DFT results

Sr2NiTeO6 [Fm-3m] by r2SCAN+U => mean electron effective mass 0.34 m_e
Al4NP2As [Cm] by r2SCAN meta-GGA (remark: doubtful) => mean electron effective mass 0.20 m_e
RbAs4F13 [I-4] by r2SCAN meta-GGA => mean electron effective mass 2.70 m_e
SrCaGeS4 [Fdd2] by LMBJ => mean electron effective mass 0.65 m_e
sodium cadmium tin chloride (Na2CdSnCl6) [R3] by r2SCAN meta-GGA => mean electron effective mass 0.78 m_e
K2NiO2 [I4/mmm] by r2SCAN+U => mean electron effective mass 15.00 m_e
KNbI3Cl3 [R3m] by r2SCAN+rVV10 => mean electron effective mass 1.40 m_e
intermetallic Ca2MgBi2 [Cmc2_1] by r2SCAN+rVV10 => mean electron effective mass 0.30 m_e
strontium lithium nitridoaluminate [P-1] by r2SCAN meta-GGA => mean electron effective mass 0.60 m_e
beryllium diphosphide [P2_1/c], (010) biaxial strain, ε = -0.5% by DFT (PBEsol) (remark: doubtful) => mean electron effective mass 0.44 m_e
Ba3CaCo2O8 [P-3m1] by r2SCAN+U => mean electron effective mass 9.60 m_e
Pb4Pt2Sb2O13 [Imm2] by r2SCAN meta-GGA => mean electron effective mass 0.34 m_e
AgH2OCl [Pmma], (001) biaxial strain, ε = -1% by DFT (PBEsol) => mean electron effective mass 0.35 m_e
Cs6AlAs3 [P21/m] by r2SCAN+rVV10 => mean electron effective mass 0.36 m_e
K9Sm3Si12O32F2 [P-1] by r2SCAN meta-GGA => mean electron effective mass 0.53 m_e
Si2CN4 [Aea2] by DFT (PBEsol) => mean electron effective mass 1.01 m_e
K2CuF2Br2 [C2/m] by HISS (remark: doubtful) => mean electron effective mass 2.77 m_e
Bi2NiO6 [P42/mnm] by r2SCAN+U => mean electron effective mass 0.45 m_e
TiSn3SSe7 [P3m1] by HSE06+D3(BJ) => mean electron effective mass 0.59 m_e
magnesium indium sulfide [I-4] by DFT-LDA => mean electron effective mass 0.20 m_e
SbN2F5 [Immm] by r2SCAN+D3(BJ) => mean electron effective mass 1.26 m_e
Al6Se5S [P3m1], under 2 GPa pressure by HSE06+D3 => mean electron effective mass 0.42 m_e
Cs3PbGe2Br9 [P-3m1] by r2SCAN+rVV10 => mean electron effective mass 0.25 m_e
BiCuOSe [P4/nmm] by r2SCAN meta-GGA => mean electron effective mass 0.29 m_e